First-principles data

Formula	Symmetry	Theory	Result
Ge1 Pa3	Pm-3m, cubic	r2SCAN	unit cell volume 89.64 Å³; number of formula units Z 1
Co2 Te3	C2/m, monoclinic	r²SCAN+rVV10	unit cell volume 440.0 Å³; number of atoms in the cell 20
Al1 Be1	P-6m2, hexagonal	LDA	volume of the conventional unit cell (Z = 1) 24.73 Å³; volume per atom 12.37 Å³
ZrSn2O4	P4/mmm	r²SCAN+rVV10	volume of the conventional unit cell 128.1 Å³; number of formula units Z 1
Cs1 Lu1 S4 Si1	P2_12_12_1, orthorhombic	HSEsol	cell volume 721.0 Å³; number of atoms in the cell 28
Cl1 Cu2 Hf4 Na1 P2 Se2 Si4	I4/mmm, tetragonal	r²SCAN+rVV10	cell volume 555.8 Å³; number of formula units Z 2; volume per atom 17.37 Å³
Gd1 Pd1 Sb1	P6_3mc, hexagonal	PBEsol	volume of the unit cell (Z = 2) 132.4 Å³
Pb1 Sb2 Si1	R3m, rhombohedral	PBE+D3(BJ)	volume of the conventional unit cell (hexagonal axes, 12 atoms) 413.3 Å³
Al1 B3 P4	R3m, rhombohedral	PBEsol	unit cell volume (hexagonal axes, Z = 3) 322.4 Å³
CaRh2P2	I4/mmm	PBE	unit cell volume (10 atoms) 160.6 Å³; volume per atom 16.06 Å³
Ag4 B1 Ni2 Ti2	I4/mmm, tetragonal	PBEsol	unit cell volume 259.2 Å³; number of atoms in the cell 18
Al3NP2	C222	PBEsol	unit cell volume (Z = 4) 394.5 Å³
O6 Pb1 Sr2 Ti1	P4/mmm, tetragonal	PBEsol	unit cell volume 134.9 Å³; number of atoms in the cell 10
Ge1 In1 Sn4 Te6	C2/m, monoclinic	PET-OMat-S (machine-learned potential)	cell volume (24 atoms) 759.4 Å³
Zr3N4 (zirconium(IV) nitride)	R-3m, rhombohedral	HSE06	volume of the conventional unit cell (hexagonal axes) 288.5 Å³; number of atoms in the cell 21
C2 Nb1 Ti1	P4/mmm, tetragonal	PBE	volume of the conventional unit cell (Z = 1) 43.03 Å³
Ge1 O7 Ru2	P-1, triclinic	r²SCAN+rVV10	conventional cell volume (Z = 2) 203.0 Å³
Ga3 Y1	Pm-3m, cubic	PET-OMAD-S (machine-learned potential)	cell volume V 74.54 Å³; number of formula units Z 1
F3 I1 Th1	P-6m2, hexagonal	r2SCAN	unit cell volume 108.3 Å³; number of formula units Z 1; volume per atom 21.66 Å³
Co2Ge3Te	P21/c	r2SCAN	unit cell volume 416.2 Å³; number of atoms in the cell 24; volume per atom 17.34 Å³
ordered Mg0.75Hg0.25Te	R3m, rhombohedral	PBEsol	cell volume V (hexagonal axes) 807.6 Å³; number of atoms in the cell 24
Ni2 O4 Zn1	I4_1/a, tetragonal	r²SCAN+U	cell volume V (28 atoms) 275.2 Å³
Mo3 Se5 Te3 V1	P3m1, trigonal	rVV10	unit-cell volume (Z = 1) 277.1 Å³
Cu3 Ga2 P4	R-3m, rhombohedral	r²SCAN+rVV10	unit cell volume (hexagonal axes, Z = 6) 913.7 Å³; volume per atom 16.92 Å³
CsICl2	P63/mmc	PET-OMAD-S (machine-learned potential)	volume of the conventional unit cell 407.4 Å³; number of atoms in the cell 8
SnGe2N4	Pm	r²SCAN+SOC	unit cell volume (Z = 2) 190.4 Å³
Co1 Pt2 Si6	Immm, orthorhombic	PET-OMat-S (machine-learned potential)	volume of the unit cell 270.9 Å³; number of atoms in the cell 18
Cu1 Lu1 S3 Sr1	Cmcm, orthorhombic	r²SCAN+rVV10	cell volume V (Z = 4) 496.8 Å³
B1 In1 P2	P3m1, trigonal	PBEsol	volume of the conventional unit cell 70.92 Å³; number of atoms in the cell 4
Br6 Ge1 K2	P4/mnc, tetragonal	PBE	unit cell volume 594.0 Å³; number of atoms in the cell 18
scheelite-type thorium germanate	-	PBEsol	unit cell volume (Z = 4) 302.7 Å³
CoAl (cobalt aluminide)	P-6m2, hexagonal	MACE-MPA-0 (machine-learned potential)	cell volume 24.26 Å³; number of atoms in the cell 2; volume per atom 12.13 Å³